Simulation summary

Formula	Space group	Method	Colour parameter L*	CIELAB a*	b*	CIELAB chroma C*
tetragonal SrIn2Ga2	I4/mmm, tetragonal	r²SCAN	83	-2	-2	3
HfZnAl	P-6m2	r²SCAN	74	2	2	2
Pd4Zn2GaSn	P4/mmm	r²SCAN	72	19	7	21
tetragonal Ti2TaGe2	P4/mbm, tetragonal	r²SCAN	76	0.00	3	3
tetragonal AcRhPO	P4/nmm, tetragonal	r²SCAN	67	-8	7	11
hexagonal Ta4C2AsP	P-6m2, hexagonal	r²SCAN	77	0.00	6	6
monoclinic Mg2AgAu2	C2/m, monoclinic	r²SCAN	89	-3	9	10
rhombohedral Y2CoAl3	R-3m, rhombohedral	r²SCAN	78	0.00	4	4
orthorhombic Hf2B3	Cmcm, orthorhombic	r²SCAN	73	0.00	0.00	0.00
Y12Cu5Al	Immm	r²SCAN	79	3	3	4
hexagonal Sc3NiAl3Sn2	P-62m, hexagonal	r²SCAN	74	1	-1	2
Ac3Al4Sn2	C2/m	r²SCAN	75	4	0.00	4
orthorhombic In3Ga4Sn4	Amm2, orthorhombic	r²SCAN	95	0.00	0.00	0.00
tetragonal LaPt2As2	I4/mmm, tetragonal	r²SCAN	72	4	-1	5
tetragonal Mn2Ni9Zn	P4/mmm, tetragonal	r²SCAN	82	1	1	2
MoCoNi2	I-4m2	r²SCAN	84	1	-4	4
hexagonal Ce3TiSb5	P63/mcm, hexagonal	r2SCAN+rVV10	76	0.00	2	2
monoclinic Ba3Pd4Bi2	C2/m, monoclinic	r2SCAN+rVV10	72	-1	3	4
Ru2NbGa	P4/mmm	r²SCAN	80	-2	1	2
orthorhombic La5RuAg2	Pbam, orthorhombic	r²SCAN	80	-1	8	8
Ca2Rh3Bi	R-3m	r²SCAN	81	2	10	10
Ti3Tc2Ag	P4/mmm	r²SCAN	80	-3	-2	4
monoclinic Y4Pt2Zn5	P2/m, monoclinic	r²SCAN	79	4	5	6
cubic LiY2Os	Fm-3m, cubic	r²SCAN	76	-1	6	6
Ta2VPt	P42/mmc	r²SCAN	83	1	0.00	1
RhIrO4	I41md	r²SCAN	55	2	-5	6
Li4Rh2TlIn	P-4m2	r²SCAN	83	0.00	9	9
orthorhombic YAu3	Pmmn, orthorhombic	r²SCAN	82	0.00	12	12
ZnAuO2	R-3m	r²SCAN	54	39	28	48
cubic La3Pd6Ag2	Im-3m, cubic	r²SCAN	77	2	3	4
tetragonal FeAl3Si2	I4cm, tetragonal	r²SCAN	79	4	0.00	4
La3Ni2Sn7	Cmmm	r²SCAN	79	0.00	1	1